Computed values

Ba3Hf2S7 (I4/mmm), electrons; r²SCAN+SOC (remark: The undoped crystal's own electrons and holes change the coefficient by 10 μV/K or more up to 10¹⁸ per cm³ at 900 K, and the second set's often at heavier doping and lower temperature too. Those values hang on the gap, and on giving electrons and holes the same relaxation time. r2SCAN usually makes a gap too narrow. HSE06 gives these bands a gap of 1.49 eV); 300 K Seebeck coefficient when doped to 1e+18 carriers per cubic centimeter -419 μV K⁻¹; 300 K Seebeck coefficient when doped to 1e+19 carriers per cubic centimeter -224 μV K⁻¹; 300 K Seebeck coefficient when doped to 1e+20 carriers per cubic centimeter -78 μV K⁻¹